First-principles data

r2SCAN+rVV10 predicts that Tl$_{3}$LaNp$_{2}$Te$_{6}$ (space group C2/m, #12) has a barycentre of the filled part of the Te 5p band referenced to the valence band edge E$_{v}$ of -2.30 eV.
r2SCAN+rVV10 gives PdGeS$_{3}$ (space group Cmc2$_{1}$, #36) a barycentre of the filled part of the S 3p band referenced to the valence band edge E$_{v}$ of -3.67 eV.
r2SCAN+rVV10 predicts that Rb$_{2}$U$_{3}$SnS$_{8}$ (space group R3m, #160) has a barycentre of the filled part of the Sn 5s band referenced to the valence band edge E$_{v}$ of -6.13 eV, a tin 5p occupation number per atom of 1.7, a sulfur 3p occupation number per atom of 4.6 and a barycentre of the filled part of the S 3p band referenced to the valence band edge E$_{v}$ of -2.92 eV.
r2SCAN+rVV10 predicts that FrCeAuTe3 (space group Cmcm) has a barycentre of the filled part of the Te 5s band referenced to the valence band edge E$_{v}$ of -10.67 eV, a tellurium 5p occupation number per atom of 4.5 and a barycentre of the filled part of the Te 5p band referenced to the valence band edge E$_{v}$ of -2.02 eV.
r2SCAN+rVV10 gives Rb$_{2}$Nb$_{2}$P$_{2}$S$_{11}$ (space group P2$_{1}$/m, #11) a barycentre of the filled part of the S 3p band referenced to the valence band edge E$_{v}$ of -3.06 eV.
r2SCAN+U+rVV10 predicts that Tl2MnBr4 (space group P21/m) has a barycentre of the filled part of the Br 4p band referenced to the valence band edge E$_{v}$ of -1.67 eV.
r2SCAN+rVV10 predicts that Cs$_{2}$PbCu$_{2}$Br$_{6}$ (space group C2/m, #12) has a barycentre of the filled part of the Cu 3d band referenced to the valence band edge E$_{v}$ of -0.97 eV, a bromine 4p occupation number per atom of 5.6 and a barycentre of the filled part of the Br 4p band referenced to the valence band edge E$_{v}$ of -2.93 eV.
r2SCAN+U+rVV10 gives Tl$_{2}$NiCl$_{8}$ (space group C2/m, #12) a barycentre of the filled part of the Cl 3p band referenced to the valence band edge E$_{v}$ of -1.49 eV.
r2SCAN+rVV10 gives bismuth telluroiodide (space group P6$_{3}$mc, #186) a barycentre of the filled part of the Te 5p band referenced to the valence band edge E$_{v}$ of -1.91 eV, an iodine 5p occupation number per atom of 5.3 and a barycentre of the filled part of the I 5p band referenced to the valence band edge E$_{v}$ of -2.05 eV.
r2SCAN+rVV10 gives BaLu$_{2}$Se$_{4}$ (space group Pnma, #62) a barycentre of the filled part of the Se 4p band referenced to the valence band edge E$_{v}$ of -2.02 eV.
r2SCAN+rVV10 gives C16H18RuS2 (space group P-1) a barycentre of the filled part of the S 3p band referenced to the valence band edge E$_{v}$ of -3.31 eV.
r2SCAN+rVV10 predicts that Tl$_{2}$HgBe$_{2}$Cl$_{6}$ (space group P$\bar{1}$, #2) has a barycentre of the filled part of the Cl 3p band referenced to the valence band edge E$_{v}$ of -2.62 eV.
r2SCAN+rVV10 gives TlSrSeCl (space group R3m, #160) a barycentre of the filled part of the Cl 3p band referenced to the valence band edge E$_{v}$ of -3.30 eV.
r2SCAN+rVV10 gives K$_{2}$TlGa$_{3}$I$_{6}$ (space group C2/m, #12) a barycentre of the filled part of the Ga 4s band referenced to the valence band edge E$_{v}$ of -3.44 eV, a gallium 4p occupation number per atom of 1.0, an iodine 5p occupation number per atom of 5.3 and a barycentre of the filled part of the I 5p band referenced to the valence band edge E$_{v}$ of -1.94 eV.
r2SCAN+rVV10 gives Ba$_{2}$SnTe$_{4}$ (space group P2$_{1}$/m, #11) a barycentre of the filled part of the Te 5s band referenced to the valence band edge E$_{v}$ of -10.51 eV, a tellurium 5p occupation number per atom of 4.9 and a barycentre of the filled part of the Te 5p band referenced to the valence band edge E$_{v}$ of -1.86 eV.
r2SCAN predicts that Tl2Cu2SnS4 (space group Ibam) has a barycentre of the filled part of the Sn 5s band referenced to the valence band edge E$_{v}$ of -9.10 eV, a tin 5p occupation number per atom of 2.0, a sulfur 3p occupation number per atom of 4.7 and a barycentre of the filled part of the S 3p band referenced to the valence band edge E$_{v}$ of -3.44 eV.
r2SCAN+U+rVV10 predicts that RbTlMoBr$_{6}$ (space group P$\bar{3}$1c, #163) has a barycentre of the filled part of the Mo 4d band referenced to the valence band edge E$_{v}$ of -3.07 eV, a bromine 4p occupation number per atom of 5.4 and a barycentre of the filled part of the Br 4p band referenced to the valence band edge E$_{v}$ of -2.29 eV.
r2SCAN+rVV10 predicts that Na$_{2}$AcScTe$_{4}$ (space group P2/m, #10) has a barycentre of the filled part of the Te 5s band referenced to the valence band edge E$_{v}$ of -10.06 eV, a tellurium 5p occupation number per atom of 4.8 and a barycentre of the filled part of the Te 5p band referenced to the valence band edge E$_{v}$ of -1.68 eV.
r2SCAN+rVV10 gives Sb(SeH)Se (space group Pnma, #62) a barycentre of the filled part of the Se 4p band referenced to the valence band edge E$_{v}$ of -2.57 eV.
r2SCAN+rVV10 gives LaAgSn$_{2}$Te$_{4}$ (space group P2/m, #10) a barycentre of the filled part of the Sn 5s band referenced to the valence band edge E$_{v}$ of -6.20 eV, a tin 5p occupation number per atom of 1.9, a tellurium 5s occupation number per atom of 1.7, a barycentre of the filled part of the Te 5s band referenced to the valence band edge E$_{v}$ of -11.36 eV, a tellurium 5p occupation number per atom of 4.5 and a barycentre of the filled part of the Te 5p band referenced to the valence band edge E$_{v}$ of -2.80 eV.
r2SCAN+rVV10 predicts that SrGdCuTe$_{2}$Se (space group Cmcm, #63) has a barycentre of the filled part of the Te 5s band referenced to the valence band edge E$_{v}$ of -10.85 eV, a tellurium 5p occupation number per atom of 4.9, a barycentre of the filled part of the Te 5p band referenced to the valence band edge E$_{v}$ of -2.38 eV, a selenium 4p occupation number per atom of 4.9 and a barycentre of the filled part of the Se 4p band referenced to the valence band edge E$_{v}$ of -3.29 eV.
r2SCAN+rVV10 gives KIn$_{5}$I$_{6}$ (space group C2/m, #12) a barycentre of the filled part of the I 5p band referenced to the valence band edge E$_{v}$ of -2.63 eV.
r2SCAN predicts that Cs$_{2}$Gd$_{4}$Cu$_{4}$S$_{9}$ (space group C2/m, #12) has a barycentre of the filled part of the Cu 3d band referenced to the valence band edge E$_{v}$ of -1.85 eV, a sulfur 3p occupation number per atom of 4.9 and a barycentre of the filled part of the S 3p band referenced to the valence band edge E$_{v}$ of -3.13 eV.
r2SCAN+rVV10 predicts that Rb$_{3}$NpS$_{4}$ (space group P2/c, #13) has a barycentre of the filled part of the S 3p band referenced to the valence band edge E$_{v}$ of -1.63 eV.